Within r²SCAN+rVV10, Ag(111) on a KAgO(101) substrate (remark: this method failed a lab check: work of separation) is found to have a work of interfacial separation of 0.701 J/m².
C32H30Si2 (space group P-1) was studied in r²SCAN+rVV10, where its G equals 4.1 GPa, its Young's modulus equals 10.6 GPa, its Poisson ratio (ν) equals 0.30, its volumetric mass density equals 1.26 g cm⁻³, its bulk modulus (K) equals 8.8 GPa and its universal elastic anisotropy index equals 5.9.
Within r2SCAN, Ta4AlB10 (space group P6/mmm) is found to have a Fermi-level DOS including spin-orbit effects of 0.24 per eV per atom and a cohesive energy Ec including the spin-orbit interaction of 6.92 eV per atom.
Within r2SCAN, Li2AgSn2 (space group I41/amd) is found to have a G of 23.1 GPa, a Young's modulus of 59.7 GPa, a Poisson ratio (ν) of 0.29, a volumetric mass density of 5.67 g cm⁻³, a bulk modulus (K) of 48.1 GPa and a universal elastic anisotropy index of 1.3.
Within r2SCAN, ordered Ta3Ga0.5Al0.5 (space group R-3) is found to have an unscreened plasma energy of the conduction electrons of 4.27 eV, a lowest plasmon excitation energy of 19.89 eV, a solar absorptance of an opaque sample of 39 %, a luminous transmittance of a 10 nm thick film of 17 %, a hyperbolic bandwidth of 0.00 eV and an average interband ε₂ between 800 and 2500 nm of 43.
Within r2SCAN, Mg3Rh5Si2 (space group P4/mbm) is found to have an interband ε2 at 0.5 eV of 79, an interband ε2 at 0.75 eV of 43, an interband ε2 at 1 eV of 28, an interband ε2 at 1.25 eV of 22, an interband ε2 at 1.5 eV of 20 and an interband ε2 at 2 eV of 16.
Within r2SCAN, LiSr3In2 (space group P-3m1) is found to have a mean net atomic charge of Li from Bader analysis of 0.82 e, a mean net atomic charge of Sr from Bader analysis of 1.23 e and a mean net atomic charge of In from Bader analysis of -2.25 e.
Within G0W0@r²SCAN, fluorite CaF2 (on the r2SCAN structure) is found to have a theoretical E_gap of 11.55 eV. In the lab, it shows a band gap of 12.6 eV.
Within SevenNet-0 (machine-learned potential), SrBaSi (space group P42/mmc) is found to have an atomic volume of 40.0 Å^3/atom.
Within r2SCAN, ScAgGa4 (space group Immm) is found to have an atomic volume of 17.5 Å^3/atom.
A missing S atom (v_S) in P-Cu2MoS4 was studied in HSE06, where its (+1/0) CTL above the VBM equals 0.31 eV and its (+1/0) CTL below the CBM equals 1.52 eV.
Holes in TbAgSe2 (space group I41md) was studied in r²SCAN + spin-orbit coupling (remark: The undoped crystal's own electrons and holes change the coefficient by 10 μV/K or more up to 10¹⁸ per cm³ at 900 K, and the second set's often at heavier doping and lower temperature too. Those values hang on the gap, and on giving electrons and holes the same relaxation time. r2SCAN usually makes a gap too narrow. In the DFT code and without spin-orbit coupling, HSE06 gives these bands a gap of 1.43 eV), where its (S²σ/τ)_max at T = 300 K equals 18 ×10¹⁰ W/(m K² s), its (S²σ/τ)_max at T = 600 K equals 37 ×10¹⁰ W/(m K² s) and its (S²σ/τ)_max at T = 900 K equals 54 ×10¹⁰ W/(m K² s).
Within PET-OMat-S (machine-learned potential), Hf2V3Mn (space group R-3m) is found to have a bulk modulus K of 154 GPa.
Within r²SCAN+rVV10, BaCuSb2Te4 (space group Cmcm) is found to have a NN Cu–Te separation of 2.60 Å, a NN Sb–Te separation of 2.93 Å and a NN Ba–Te separation of 3.48 Å.
Within r2SCAN, Zr2FeGa3 (space group P63/mmc) is found to have a mean net atomic charge of Zr from Bader analysis of 1.18 e, a mean net atomic charge of Fe from Bader analysis of -0.42 e and a mean net atomic charge of Ga from Bader analysis of -0.64 e.
Within LDA, ordered SrS0.8Se0.2(100) surface (space group C2/m) (18.4 Å film) (remark: doubtful: it includes the strain energy of another functional's geometry) is found to have a surface energy per unit area of 1.29 J/m².